Calculated properties

Task: estimate the r²SCAN+rVV10 result for CuAlSnSe₄ (space group I4̄, no. 82).
Answer: heat capacity at 50 K and constant volume 61.6 J/(mol K), heat capacity at 100 K and constant volume 112.7 J/(mol K), heat capacity at 200 K and constant volume 151.2 J/(mol K), heat capacity at 298 K and constant volume 163.1 J/(mol K), heat capacity at 600 K and constant volume 171.5 J/(mol K) and heat capacity at 1000 K and constant volume 173.6 J/(mol K)

Task: estimate the r²SCAN+rVV10 result for tantalum triselenide (TaSe3) (space group P2₁/m, no. 11).
Answer: heat capacity at 50 K and constant volume 28.4 J/(mol K), heat capacity at 100 K and constant volume 65.2 J/(mol K), heat capacity at 200 K and constant volume 88.8 J/(mol K), heat capacity at 298 K and constant volume 94.4 J/(mol K), heat capacity at 600 K and constant volume 98.4 J/(mol K) and heat capacity at 1000 K and constant volume 99.2 J/(mol K)

Task: estimate the r²SCAN+rVV10 result for Ba₂Pt (space group R3̄m, no. 166).
Answer: heat capacity at 50 K and constant volume 53.1 J/(mol K), heat capacity at 100 K and constant volume 68.1 J/(mol K), heat capacity at 200 K and constant volume 73.2 J/(mol K), heat capacity at 298 K and constant volume 74.1 J/(mol K), heat capacity at 600 K and constant volume 74.7 J/(mol K) and heat capacity at 1000 K and constant volume 74.7 J/(mol K)

Q: What does r²SCAN give for Fe₃ZnC (space group R3̄m, no. 166)?
A: The heat capacity at 50 K and constant volume is 20.0 J/(mol K), the heat capacity at 100 K and constant volume is 57.0 J/(mol K), the heat capacity at 200 K and constant volume is 89.0 J/(mol K), the heat capacity at 298 K and constant volume is 103.0 J/(mol K), the heat capacity at 600 K and constant volume is 118.0 J/(mol K) and the heat capacity at 1000 K and constant volume is 122.0 J/(mol K).

Q: What does r²SCAN+rVV10 give for Ca₂Al₂Se₅ (space group P3̄m1, no. 164)?
A: The heat capacity at 50 K and constant volume is 63.9 J/(mol K), the heat capacity at 100 K and constant volume is 134.1 J/(mol K), the heat capacity at 200 K and constant volume is 189.9 J/(mol K), the heat capacity at 298 K and constant volume is 207.0 J/(mol K), the heat capacity at 600 K and constant volume is 219.6 J/(mol K) and the heat capacity at 1000 K and constant volume is 223.2 J/(mol K).

Q: What does r²SCAN+rVV10 give for CdIn4P4S (space group R3m)?
A: The heat capacity at 50 K and constant volume is 77 J/(mol K), the heat capacity at 100 K and constant volume is 137 J/(mol K), the heat capacity at 200 K and constant volume is 204 J/(mol K), the heat capacity at 298 K and constant volume is 226 J/(mol K), the heat capacity at 600 K and constant volume is 243 J/(mol K) and the heat capacity at 1000 K and constant volume is 247 J/(mol K).

Task: estimate the r²SCAN result for La6PtO12 (space group R-3).
Answer: heat capacity at 50 K and constant volume 82 J/(mol K), heat capacity at 100 K and constant volume 196 J/(mol K), heat capacity at 200 K and constant volume 338 J/(mol K), heat capacity at 298 K and constant volume 399 J/(mol K), heat capacity at 600 K and constant volume 452 J/(mol K) and heat capacity at 1000 K and constant volume 466 J/(mol K)

Q: What does r²SCAN+rVV10 give for CdZn₄Te₄S (space group Imm2, no. 44)?
A: The heat capacity at 50 K and constant volume is 100 J/(mol K), the heat capacity at 100 K and constant volume is 178 J/(mol K), the heat capacity at 200 K and constant volume is 226 J/(mol K), the heat capacity at 298 K and constant volume is 238 J/(mol K), the heat capacity at 600 K and constant volume is 247 J/(mol K) and the heat capacity at 1000 K and constant volume is 248 J/(mol K).